DFT results

We ran r²SCAN on Ti4RuHg (P4/mmm) and found that its cell volume is 100.0 Å³ and its number of atoms in the cell is 6. When face-centered cubic scandium is calculated with GGA-PBEsol, the cell volume (4 atoms) is 94.28 Å³ and the volume per atom is 23.57 Å³. We ran r²SCAN+D4 on Nb2PtS7 (C2/m) and found that its cell volume is 790.8 Å³ and its number of atoms in the cell is 40. When BaAuZnGa2 (I-4m2) is calculated with GGA-PBEsol, the cell volume is 217.7 Å³ and the number of atoms in the cell is 10. When Zn2Ni3SbO8 (R-3m) is calculated with r²SCAN+U, the cell volume (hexagonal axes, 42 atoms) is 450.7 Å³. We ran r²SCAN on YPt2Be2C (I4/mmm) and found that its cell volume (Z = 2) is 169.2 Å³. We ran GGA-PBE on KAgF3 (potassium trifluoroargentate(II)) (Pnma) and found that its cell volume (Z = 4) is 338.4 Å³. When alpha-zirconium is calculated with GGA-PBE, the cell volume (2 atoms) is 46.77 Å³. When Ni6SiGa (P4/mmm) is calculated with optB86b-vdW, the cell volume is 87.20 Å³ and the number of formula units Z is 1. When CrAg8 (I4/mmm) is calculated with r²SCAN, the cell volume (Z = 2) is 309.8 Å³. We ran MACE-MPA-0 (machine-learned potential) on Pb2ZrTiO6 (R3m) and found that its cell volume (hexagonal axes, 30 atoms) is 421.7 Å³. When PtNiAl2 (Pmn2_1) is calculated with MACE-MPA-0 (machine-learned potential), the cell volume (8 atoms) is 112.5 Å³.